Simulation summary

In₆N₂P₃Sb (Pm), under biaxial strain of +0.5% in the (010) plane
functional: DFT-HSE06
computed electronic band gap: 0.00 eV

Na3Tl3PdBr8 (C2/m)
functional: r2SCAN+rVV10
atomic volume: 30.8 Å³ per atom

HfO₇Si₂Sr (C2)
functional: DFT-r2SCAN
energy above the convex hull: 26 meV per atom
cohesive energy: 6.74 eV atom⁻¹
density: 5.13 g/cm3
E_form (SOC): -3.343 eV atom⁻¹

AgAlCd₂O₄ (I4̄2m), vacant Ag site, in equilibrium with the competing phases the host would decompose into
functional: r2SCAN with HSE06 band edges
remark: further charges may be stable
formation energy with the Fermi level at midgap: 1.01 eV

As₃Y₄ (R3̄m)
functional: DFT-r2SCAN
r2SCAN resistivity of a square wire of width 8 nm at 300 K, including any spin-orbit correction: 69.3 μΩ-cm
Drude relaxation time at 300 K (r2SCAN, with any spin-orbit correction): 19.6 fs
Ziman resistivity ρe-ph at T = 77 K (r²SCAN plus SOC correction, if any): 8.81 μΩ-cm
unscreened plasma frequency ωp from the r²SCAN functional: 2.25 eV
r2SCAN phonon-limited temperature coefficient of resistivity α at 300 K with any correction for spin-orbit coupling: 0.354 % per K
resistivity anisotropy ρ_max/ρ_min (r2SCAN, with any spin-orbit correction): 5.97

cubic ZnIn2S4 (Fd-3m), Ni on Zn's site
functional: r2SCAN with HSE06 band edges
free-to-bound emission linewidth at 300 K (electron capture in charge state +1): 0.32 eV

AlBBaO₄ (Cm)
functional: DFT-HSE06
computed minimum direct band gap: 6.10 eV

Cu₃Pt₄Sn (I4/mmm)
functional: MACE-MPA-0 (machine-learned potential)
lowest q = 0 optical phonon frequency ν_opt (minus sign if imaginary): 68.89 cm⁻¹

B1 AlN, ε_[001] = +1.5%, uniaxial
functional: DFT-r2SCAN
computed electronic band gap: 5.34 eV
experiment: unstrained AlN (2H, P63mc): band gap 6.2 eV (direct)

ZnMn4O8 (R-3m)
functional: r2SCAN+U
electric field gradient (EFG) Vzz at zinc nuclei: -3.86 ×10²¹ V/m²
EFG asymmetry parameter η at the Zn site: 0.00
magnitude of CQ(Zn): 11.4 MHz
highest ν_NQR(Zn): 3.42 MHz

C21H14N2O3 (P21)
functional: r2SCAN+rVV10
ΔEf: -0.09 eV atom⁻¹

AuCu₅Ge₂ (I4/mmm)
functional: DFT-r2SCAN
Re εr at 633 nm wavelength: -14
imaginary part of the dielectric constant at a wavelength of 633 nm: 6.2

Eu3Ga2 (C2/c)
functional: DFT-r2SCAN
Re εr at 633 nm wavelength: -2.7
imaginary part of the dielectric constant at a wavelength of 633 nm: 15

orthorhombic CaBr₂(100) on a monoclinic BiSe₂(101̄) substrate
functional: r2SCAN+rVV10
interfacial work of separation: 0.529 J/m²
minimum interfacial distance: 2.90 Å
dipole potential step across the interface: 1.25 eV

Ba2Au3As (Fmmm)
functional: DFT-r2SCAN
product of resistivity and electron mean free path along the least favourable axis: 151 ×10⁻¹⁶ Ω m²

Ga₂O₆Sr₃ (I4/mmm), native Ga interstitial
functional: r2SCAN with HSE06 band edges
remark: further charges may be stable
(3+/+) defect level above the top of the valence band: 2.53 eV

GaSe(0001) [P6₃/mmc] on a wurtzite-stannite Cu₂CdSiS₄(010) substrate
functional: r2SCAN+rVV10
interfacial work of separation: 0.27 J/m²
minimum interfacial distance: 3.41 Å
dipole potential step across the interface: -0.14 eV

CaAgBi (P-62m)
functional: r2SCAN+rVV10
4d-projected electron count per Ag site in the occupied bands: 9.9
EF-referenced center of mass of the occupied Ag 4d partial DOS: -5.32 eV
6s-projected electron count per Bi site in the occupied bands: 1.8
EF-referenced center of mass of the occupied Bi 6s partial DOS: -11.62 eV
6p-projected electron count per Bi site in the occupied bands: 4.6
EF-referenced center of mass of the occupied Bi 6p partial DOS: -2.90 eV

Hg₂InLi₂ (P4/mbm)
functional: DFT-r2SCAN
Li–Hg nearest-neighbor distance: 2.77 Å
Hg–In nearest-neighbor distance: 3.03 Å

tetragonal Pd₄Se(100) contact to cubic InSb(110)
functional: r2SCAN+rVV10 with HSE06 band edges
remark: this method failed a lab check: a barrier's change between two metals on one substrate
Schottky barrier height for electrons: -0.138 eV
Schottky barrier height for holes: 0.227 eV

Ba₃SSe₂ (C2/c), at T = 300 K
functional: r2SCAN+rVV10
frequency ω at which the normalized cumulative κL reaches 50%: 42 cm⁻¹
frequency ω at which the normalized cumulative κL reaches 90%: 85 cm⁻¹

ScPd3Au4 (Immm)
functional: DFT-r2SCAN
imaginary part of the dielectric constant due to interband transitions at 3 eV: 13
imaginary part of the dielectric constant due to interband transitions at 5 eV: 6.3

Mg₃Pd₂Y₂ (C2/m)
functional: DFT-r2SCAN
remark: metallic, and in good metals electrons carry most of the heat
B/G: 2.30
longitudinal speed of sound: 4.62 km s⁻¹
transverse speed of sound: 2.42 km s⁻¹
mean sound velocity vm: 2.71 km s⁻¹
T_Debye: 289 K
amorphous limit of the lattice thermal conductivity: 0.67 W/m-K

tetragonal NbPd₃(001) on a trigonal CaMg₂N₂(101̄1) substrate
functional: r2SCAN+rVV10
remark: this method failed a lab check: work of separation
interfacial work of separation: 1.91 J/m²